Simulation summary

With r2SCAN with HSE06's shift, we obtain for amorphous Al81Sr19 oxide (remark: a learned potential made the glass) a calculated E_Tauc of 5.46 eV and a n(633 nm) of 1.665.
With r2SCAN+U, we obtain for a random alloy of ZnCrFeO4 in Fd-3m a volume per atom of 10.6 Å^3/atom.
Calculations on rhombohedral In3AlO6 in R-3 with DFT (r2SCAN) yield an average ħω_LO of 75 meV.
Calculations on orthorhombic Mo4Pt3Ir in Cmm2 with OFR2 (remark: doubtful: it includes the strain energy of another functional's geometry) yield a heat of formation of -0.36 eV per atom.
With hybrid DFT (HSE06), we obtain for cubic V4AlSe8 in F-43m an electronic density of states near the Fermi level (within about 0.4 eV) of 0.220 states/eV per atom, a spin polarization near the Fermi level of 60.12 % and a max. atomic spin moment ms of 1.493 Bohr magnetons.
Calculations on orthorhombic CaIr2B2 (001) in Fddd (Ir termination above CaB2) with DFT (r2SCAN) yield a specific surface energy of 2.08 J m⁻².
Calculations on tetragonal La10Sn4O3 in I4/mmm with DFT (r2SCAN) yield a L* (CIELAB colour) of 73, a color parameter b* of 4 and a CIE 1976 a,b chroma of 5.
Calculations on CsTcCl6 in R-3m with DFT (r2SCAN) (remark: doubtful: the average over energy may be far from the value at the Fermi level itself, and can even change the other way) yield an electronic density of states near the Fermi level (within about 0.4 eV) of 0.908 states/eV per atom.
Calculations on IrSi on In2AsP(110) with r2SCAN with HSE06 band edges (remark: this method failed a lab check: a barrier's change between two contacts on one III–V crystal; this method failed a lab check: a barrier's change between two nitrides or other such compounds on Si or Ge) yield a ΦBn of 0.00638 eV and a ΦBp of 0.744 eV.
Calculations on monoclinic V2MoS6 in C2/m with mBEEF yield an electronic density of states near the Fermi level (within about 0.2 eV) of 0.359 states/eV per atom.
Calculations on orthorhombic YSbTe in Pnma with r2SCAN+rVV10 yield a cohesive energy of 4.49 eV per atom, a D_calc of 6.66 g/cm^3 and a formation energy with SOC of -1.272 eV per atom.
With r2SCAN with HSE06 band edges, we obtain for Nb on Zr's site in K2Zr(BO3)2 in R-3m a number of singly occupied orbitals in the +1 charge state of 0.00, a number of singly occupied orbitals in the 0 charge state of 1 and a number of singly occupied orbitals in the -1 charge state of 2.
Calculations on F-43m ScPdSb(100) on P21/c TaON(11-1) with r2SCAN+rVV10 with HSE06 band edges yield a valence band offset Ev(film) − Ev(substrate) of 3.09 eV and a conduction band offset Ec(film) − Ec(substrate) of 0.412 eV.
With PET-OMAD-S (machine-learned potential), we obtain for rhombohedral Ca2Pt3Ag in R-3m a heat of formation of -0.75 eV per atom.
With DFT (PBEsol), we obtain for rhombohedral MgZnC2N4 in R-3m a volume per atom of 10.7 Å^3/atom.
Calculations on monoclinic Bi3AsSe3 in P21/m with r2SCAN+rVV10 yield an energy above the hull (EAH) of 59 meV/atom, a cohesive energy of 2.95 eV per atom, a D_calc of 7.49 g/cm^3 and a formation energy with SOC of -0.173 eV per atom.
Calculations on hexagonal Ca4Ta2O9 in P63/m with DFT (r2SCAN) yield a calculated E_gap of 5.07 eV.
With r2SCAN+rVV10, we obtain for orthorhombic NpBr2Cl3 in Imm2 a mean Bader charge on neptunium atoms of 2.27 e, a mean Bader charge on bromine atoms of -0.36 e and a mean Bader charge on chlorine atoms of -0.51 e.
With r2SCAN+U+rVV10, we obtain for rhombohedral Na2PbNiCl6 in R3 a volume per atom of 24.2 Å^3/atom.
Calculations on Pm-3m CoGa(110) on F-43m NbFeSb(110) with r2SCAN+rVV10 (remark: this method failed a lab check: work of separation) yield a work of interfacial separation of 4.06 J m⁻².
Calculations on rhombohedral Rb3Tl3CoBr8 in R-3m with r2SCAN+U+rVV10 shifted to the HSE06 gap yield a real part of the refractive index at 589 nm with the electric field perpendicular to c of 1.85 and a refractive index at 589 nm for light polarized along c of 1.89.
With DFT (r2SCAN), we obtain for hexagonal Hf3IrCu2Al3 (11-21) in P-62m (2 Cu termination above 2 Hf) a work function Φ of 4.13 eV.
With DFT (r2SCAN), we obtain for W30Ni25P25Ta20 metallic glass (remark: a learned potential made the glass; this method failed its lab check) a combined electronic and vibrational thermal conductivity at 100 K of 1.64 W/m-K, a combined electronic and vibrational thermal conductivity at 150 K of 2.31 W/m-K, a combined electronic and vibrational thermal conductivity at 200 K of 2.95 W/m-K, a combined electronic and vibrational thermal conductivity at 250 K of 3.58 W/m-K, a combined electronic and vibrational thermal conductivity at 400 K of 5.46 W/m-K and a combined electronic and vibrational thermal conductivity at 500 K of 6.74 W/m-K.
Calculations on Mg3PdAg2 in P4/mmm with DFT (r2SCAN) yield an elastic stiffness C11 of 103 GPa, an elastic stiffness C12 of 69.0 GPa, an elastic stiffness C13 of 67.5 GPa, an elastic stiffness C33 of 95.8 GPa, an elastic stiffness C44 of 56.2 GPa and an elastic stiffness C66 of 51.7 GPa.